Compound  Symmetry  Case  Functional  Remark  Result
Ba3 O9 Y4  R3  -2.4% isotropic strain within the (0001) plane  DFT (PBEsol)  -  energy difference ΔE with respect to the unstrained lattice 15.27 meV per atom; direction-averaged in-plane stress σ_ip (positive for tension) -6.030 GPa
Ir5CoAl4  P4/mmm  +1% biaxial strain in the (001) plane  MACE-MPA-0 (machine-learned potential)  -  energy difference ΔE with respect to the unstrained lattice 2.238 meV per atom; direction-averaged in-plane stress σ_ip (positive for tension) 2.648 GPa
As1 Ba1 Pt2  I-42d  uniaxial [110] strain of -1%  r2SCAN+SOC  -  energy difference ΔE with respect to the unstrained lattice 0.302 meV per atom; longitudinal stress in uniaxial tension (+) or compression (−) -0.354 GPa
CdGaSbTe  R3m  +1.5% biaxial strain in the (0001) plane  DFT (r2SCAN)  -  energy difference ΔE with respect to the unstrained lattice 3.952 meV per atom; direction-averaged in-plane stress σ_ip (positive for tension) 1.295 GPa
3R-AgInO2  -  +1.6% isotropic strain within the (11-20) plane  DFT (r2SCAN)  -  energy difference ΔE with respect to the unstrained lattice 5.971 meV per atom; direction-averaged in-plane stress σ_ip (positive for tension) 4.106 GPa
Al1 Ga2 N3  Imm2  +1% isotropic strain within the (001) plane  mBEEF  -  energy difference ΔE with respect to the unstrained lattice 1.607 meV per atom; direction-averaged in-plane stress σ_ip (positive for tension) 2.920 GPa
ordered Ge0.25Si0.75  I-42d  uniaxial [100] strain of -3%  Tersoff (force field)  -  energy difference ΔE with respect to the unstrained lattice 5.724 meV per atom; longitudinal stress in uniaxial tension (+) or compression (−) -2.874 GPa
Al1 As3 Ga1 In2 P1  Cm  +2% isotropic strain within the (001) plane  DFT (r2SCAN)  -  energy difference ΔE with respect to the unstrained lattice 7.260 meV per atom; direction-averaged in-plane stress σ_ip (positive for tension) 2.296 GPa
GaAlB2P4  Pm  -1.6% biaxial strain in the (100) plane  DFT (PBEsol)  -  energy difference ΔE with respect to the unstrained lattice 6.918 meV per atom; direction-averaged in-plane stress σ_ip (positive for tension) -4.504 GPa
BaTiO3  Amm2  +5.4% shear strain between [001] and [010]  DFT (PBEsol)  -  energy difference ΔE with respect to the unstrained lattice 3.609 meV per atom; shearing stress 2.139 GPa
SiF4  C2/c  +2% biaxial strain in the (001) plane  rVV10  -  energy difference ΔE with respect to the unstrained lattice 0.683 meV per atom; direction-averaged in-plane stress σ_ip (positive for tension) 0.367 GPa
InScAl3N5  R3m  +2.4% uniaxial strain along [0001]  DFT (r2SCAN)  -  energy difference ΔE with respect to the unstrained lattice 7.380 meV per atom; longitudinal stress in uniaxial tension (+) or compression (−) 8.094 GPa
Al2 B3 N5  Imm2  +1% isotropic strain within the (001) plane  DFT (PBEsol)  -  energy difference ΔE with respect to the unstrained lattice 2.301 meV per atom; direction-averaged in-plane stress σ_ip (positive for tension) 5.048 GPa
Ti3MoIr2  Cmmm  +0.5% biaxial strain in the (001) plane  MACE-MPA-0 (machine-learned potential)  -  energy difference ΔE with respect to the unstrained lattice 0.700 meV per atom; direction-averaged in-plane stress σ_ip (positive for tension) 1.483 GPa
Ba1 Co2 N2 Pd2 Sr3  Fmmm  (010) plane strained biaxially by +1%, remaining dimensions unchanged  PET-MAD-S 1.6 (machine-learned potential)  -  energy difference ΔE with respect to the unstrained lattice 2.917 meV per atom; direction-averaged in-plane stress σ_ip (positive for tension) 2.206 GPa
Al4 Co5  I4/mmm  -4.5% isotropic strain within the (001) plane  MACE-MPA-0 (machine-learned potential)  -  energy difference ΔE with respect to the unstrained lattice 35.59 meV per atom; direction-averaged in-plane stress σ_ip (positive for tension) -11.43 GPa
Ti3MoAl2  P-3m1  +1.5% uniaxial strain along [0001]  MS-B86bl  -  energy difference ΔE with respect to the unstrained lattice 2.157 meV per atom; longitudinal stress in uniaxial tension (+) or compression (−) 3.228 GPa
B2NP  Pmn21  +3.6% shear strain between [100] and [010]  GFN1-xTB (tight binding)  -  energy difference ΔE with respect to the unstrained lattice 6.700 meV per atom; shearing stress 6.758 GPa
Cu3 Sn1  P63/mmc  -1.5% isotropic strain within the (11-20) plane  hybrid DFT (HSE06)  doubtful  energy difference ΔE with respect to the unstrained lattice 1.896 meV per atom
LuF3  Pm-3m  +2.4% uniaxial strain along [001], other dimensions held  DFT (PBEsol)  -  energy difference ΔE with respect to the unstrained lattice 6.466 meV per atom; longitudinal stress in uniaxial tension (+) or compression (−) 4.838 GPa
Ruddlesden–Popper Sr3Ti2O7  I4/mmm  +1.6% biaxial strain in the (001) plane, other dimensions held  rigid-ion Morse (force field)  -  energy difference ΔE with respect to the unstrained lattice 5.988 meV per atom; direction-averaged in-plane stress σ_ip (positive for tension) 4.348 GPa
Al1 Ir2 Si1 Sr2  P4mm  -4.5% isotropic strain within the (001) plane  MACE-MPA-0 (machine-learned potential)  -  energy difference ΔE with respect to the unstrained lattice 41.21 meV per atom; direction-averaged in-plane stress σ_ip (positive for tension) -5.638 GPa
ordered Mg0.2Cd0.8O  I4/m  +1% isotropic strain within the (100) plane  DFT (r2SCAN)  -  energy difference ΔE with respect to the unstrained lattice 1.676 meV per atom; direction-averaged in-plane stress σ_ip (positive for tension) 2.123 GPa
As2 Bi3 Sb1 Y6  C2/m  uniaxial [100] strain of -3%  PET-MAD-S 1.6 (machine-learned potential)  -  energy difference ΔE with respect to the unstrained lattice 10.08 meV per atom; longitudinal stress in uniaxial tension (+) or compression (−) -3.858 GPa
ScGaZnO4  R3m  +1.5% biaxial strain in the (0001) plane, other dimensions held  rVV10  -  energy difference ΔE with respect to the unstrained lattice 5.492 meV per atom; direction-averaged in-plane stress σ_ip (positive for tension) 5.341 GPa
Au4 Ca1 Sr1 Y2 Zn4  C2/m  -1.2% isotropic strain within the (001) plane  DFT (PBEsol)  -  energy difference ΔE with respect to the unstrained lattice 1.871 meV per atom; direction-averaged in-plane stress σ_ip (positive for tension) -1.190 GPa
Au1 Cu3 Sn4  C2/m  -1.6% isotropic strain within the (100) plane  PET-MAD-S 1.6 (machine-learned potential)  -  energy difference ΔE with respect to the unstrained lattice 4.890 meV per atom; direction-averaged in-plane stress σ_ip (positive for tension) -2.446 GPa
As1 Ni1 Sc1  F-43m  (001) plane strained biaxially by -1.5%, remaining dimensions unchanged  DFT (PBEsol)  -  energy difference ΔE with respect to the unstrained lattice 7.457 meV per atom; direction-averaged in-plane stress σ_ip (positive for tension) -4.960 GPa
Te1 Zn1  P6422  under uniaxial strain of +2.25% in the [0001] direction, other dimensions fixed  DFT (r2SCAN)  -  energy difference ΔE with respect to the unstrained lattice 3.861 meV per atom; longitudinal stress in uniaxial tension (+) or compression (−) 2.099 GPa
Be1 H1 Sb1 Sr1  P3m1  uniaxial [0001] strain of +3%  r2SCAN+rVV10  -  energy difference ΔE with respect to the unstrained lattice 3.932 meV per atom; longitudinal stress in uniaxial tension (+) or compression (−) 2.247 GPa
B2 C2 La3 N2  C2/m  -1% isotropic strain within the (100) plane  CHGNet 0.3.0 (machine-learned potential)  -  energy difference ΔE with respect to the unstrained lattice 1.198 meV per atom; direction-averaged in-plane stress σ_ip (positive for tension) -1.132 GPa
Ag1 B2 Cu1 S4  I-4  +1.2% isotropic strain within the (100) plane  PBEsol+U  -  energy difference ΔE with respect to the unstrained lattice 1.829 meV per atom; direction-averaged in-plane stress σ_ip (positive for tension) 1.701 GPa